DFT results

1. tetragonal PdSr3Ba in I4mm, #107: GGA-PBEsol unit cell volume 448.1 Å³, number of formula units Z 2, volume per atom 44.81 Å³
2. trigonal ZrP2O6F2 in P-3m1, #164: r²SCAN+D3(BJ) unit cell volume (11 atoms) 147.2 Å³, volume per atom 13.38 Å³